DFT results

compound  space group  system  theory  result
CaAg$_2$(CO$_3$)$_2$  R$\bar{3}$  -  HSE06 hybrid DFT  calculated band gap 3.29 eV
La2Ni4CuB4  C2/m  -  r2SCAN meta-GGA  La 5d orbital occupancy per atom 2.2; band center ε_5d − E$_F$ of occupied La states -2.92 eV; La 4f orbital occupancy per atom 0.2; band center ε_4f − E$_F$ of occupied La states -2.11 eV; Ni 3d orbital occupancy per atom 8.8; band center ε_3d − E$_F$ of occupied Ni states -2.32 eV
Zn$_3$Mo$_2$O$_9$ (001) with a NiAl (111) overlayer  -  -  r2SCAN+rVV10  d$_{min}$ (film–substrate) 1.79 angstrom; dipole-induced potential shift at the interface -0.0207 eV
Sc$_5$Al$_2$Te$_2$  Cmce  one aluminum and one tellurium atom with their lattice sites swapped, charge: 0  r2SCAN meta-GGA  total energy change on exchanging the positions of two nearby atoms 1.24 eV